AsF$_{4}$LaMn$_{2}$ (space group I$\bar{4}$m2, #119) by r2SCAN+U => unit cell volume (Z = 2) 294.7 Å³
tetragonal perovskite O$_{3}$PbTi by PBE => volume of the conventional unit cell 70.26 Å³, number of atoms in the cell 5
HfSi3C4 (space group Amm2) by PBEsol => volume of the conventional unit cell 186.7 Å³, number of atoms in the cell 16
Co$_{3}$Ni$_{4}$RuSi$_{4}$ (space group Cm, #8) by r2SCAN => unit cell volume 532.2 Å³, number of formula units Z 4
ordered In$_{0.5}$Al$_{0.5}$As$_{0.75}$P$_{0.25}$ (space group Pm, #6) by PBEsol => unit-cell volume 196.8 Å³, number of atoms in the cell 8
TiSi (space group Cmmm) by PET-MAD-S 1.6 (machine-learned potential) => unit cell volume 58.08 Å³, number of atoms in the cell 4, volume per atom 14.52 Å³
Au$_{5}$La (space group P6/mmm, #191) by r2SCAN+rVV10 => unit cell volume 124.4 Å³, number of atoms in the cell 6
GeO$_{6}$PbZr (space group P2, #3) by PBEsol => unit cell volume (9 atoms) 199.8 Å³
In$_{6}$N$_{8}$SnZn (space group P3m1, #156) by SevenNet-0 (machine-learned potential) => unit cell volume (16 atoms) 249.2 Å³
CoNiP (space group P4/nmm, #129) by r2SCAN => volume of the conventional unit cell 65.68 Å³, number of formula units Z 2, volume per atom 10.95 Å³
Ba2Au2SnSbGe4 (space group Amm2) by PBEsol => cell volume V 484.9 Å³, number of atoms in the cell 20, volume per atom 24.24 Å³
TlPuCl5 (space group C2/c) by r2SCAN+U => unit-cell volume 947.8 Å³, number of atoms in the cell 28
ordered TaGaOBr$_{0.5}$Cl$_{3.5}$ (space group P1, #1) by rev-vdW-DF2 => cell volume V (14 atoms) 328.1 Å³
Al$_{2}$GaInP$_{4}$ (space group I$\bar{4}$, #82) by PET-OMAD-S (machine-learned potential) => conventional cell volume 343.8 Å³, number of formula units Z 2
LiIrSe2 (space group P-3m1) by PBEsol => unit-cell volume 70.82 Å³, number of atoms in the cell 4
ordered In$_{0.25}$Ga$_{0.75}$N (space group Cm, #8) by PBEsol => volume of the unit cell (16 atoms) 197.5 Å³